Simulation summary

At the Boltzmann equation in the hybrid HSE06 level, tetragonal ThZnSbN (space group #129) (temperature: 300) shows a mean width of the phonons, as a share of their frequency, at 300 K by the Boltzmann equation in HSE06 of 2.05 % and a share of the lattice thermal conductivity that is tunnelling between modes at 300 K by the Boltzmann equation in HSE06 of 2.41 %.